Computed values

## monoclinic CuNCO [#6]
rev-vdW-DF2 results
mean distance from the Cu site to its 2 nearest neighbours: 2.029 Å